Task: estimate the DFT-r2SCAN result for GdRu₄Sn₆ [#121].
Answer: E_hull 0.0 meV atom⁻¹, cohesive energy (E_coh) 4.76 eV atom⁻¹, DOS at the Fermi level 0.58 per eV per atom, Sommerfeld parameter γ from the bare DOS at EF 15.0 mJ/(mol K²), crystal density 9.13 g/cm³ and formation energy per atom including spin-orbit coupling -0.325 eV atom⁻¹